Calculated properties

Cr2PdAg2O6 (space group C2/m)
functional: r2SCAN with spin–orbit coupling
magnetic anisotropy constant: 0.24 MJ/m³
magnetic anisotropy energy: 0.11 meV per magnetic atom

GaIrRhMn (space group F-43m)
functional: r2SCAN with spin–orbit coupling
magnetic anisotropy constant: 6.53 MJ/m³
magnetic anisotropy energy: 2.2 meV per magnetic atom

Ru5V4Nb (space group P4/mmm)
functional: r2SCAN with spin–orbit coupling
magnetic anisotropy constant: 0.074 MJ/m³
magnetic anisotropy energy: 0.032 meV per magnetic atom

CuRhCoNb (space group F-43m)
functional: r2SCAN with spin–orbit coupling
magnetic anisotropy constant: -0.62 MJ/m³
magnetic anisotropy energy: -0.21 meV per magnetic atom

VB2F8 (space group C2/c)
functional: r2SCAN with spin–orbit coupling
magnetic anisotropy constant: 0.011 MJ/m³
magnetic anisotropy energy: 0.011 meV per magnetic atom
spin magnetisation: 0.23 T

MnK6Te4 (space group P6_3mc)
functional: r2SCAN with spin–orbit coupling
magnetic anisotropy constant: 0.020 MJ/m³
magnetic anisotropy energy: 0.053 meV per magnetic atom

Al2IrNiCo2Mn2 (space group P-4m2)
functional: r2SCAN with spin–orbit coupling
magnetic anisotropy constant: -2.93 MJ/m³
magnetic anisotropy energy: -0.36 meV per magnetic atom
spin magnetisation: 1.08 T

RuVAs (space group P-62m)
functional: r2SCAN with spin–orbit coupling
magnetic anisotropy constant: 0.28 MJ/m³
magnetic anisotropy energy: 0.077 meV per magnetic atom

Cr3Mn3Se8 (space group R-3m)
functional: r2SCAN with spin–orbit coupling
magnetic anisotropy constant: 0.40 MJ/m³
magnetic anisotropy energy: 0.13 meV per magnetic atom
magnetic anisotropy field: 1.1 T
magnetic hardness parameter: 0.81
bound on the energy product: 153 kJ/m³
spin magnetisation: 0.88 T

AlPd4Mn (space group C2/m)
functional: r2SCAN with spin–orbit coupling
magnetic anisotropy constant: 0.21 MJ/m³
magnetic anisotropy energy: 0.11 meV per magnetic atom

Ir3Co5 (space group Cmmm)
functional: r2SCAN with spin–orbit coupling
magnetic anisotropy constant: 18.4 MJ/m³
magnetic anisotropy energy: 2.3 meV per magnetic atom
magnetic anisotropy field: 31 T
magnetic hardness parameter: 3.27
bound on the energy product: 430 kJ/m³
spin magnetisation: 1.47 T

CrMoB3 (space group Cmcm)
functional: r2SCAN with spin–orbit coupling
magnetic anisotropy constant: 0.13 MJ/m³
magnetic anisotropy energy: 0.035 meV per magnetic atom